Calculated properties

Formula  Space group  Theory  Result
Sb₂OSe₂  C2/m  r2SCAN+D4  conventional cell volume 482.8 Å³; number of formula units Z 4; volume per atom 24.14 Å³
ZrPtAl  P6̄2m  HSEsol  conventional cell volume (Z = 3) 155.9 Å³
ordered Zr₀.₅Ti₀.₅Re  Fm3̄m  r2SCAN  conventional cell volume (16 atoms) 261.6 Å³
Cs₂MgMnF₆  P6₃mc  r2SCAN+U  conventional cell volume (20 atoms) 330.6 Å³
Cs₂OsBr₆  I4/mmm  r2SCAN+rVV10  conventional cell volume 597.2 Å³; number of formula units Z 2
La₄GaTe₂Se  P2/m  r2SCAN+rVV10  conventional cell volume (Z = 1) 254.7 Å³
KZnAs  P6₃/mmc  PET-OMat-S (machine-learned potential)  conventional cell volume 164.5 Å³; number of atoms in the cell 6; volume per atom 27.42 Å³
K₃Sr₁₆Sm₅As₂S₂₂  Immm  r2SCAN+rVV10  conventional cell volume (Z = 2) 2589 Å³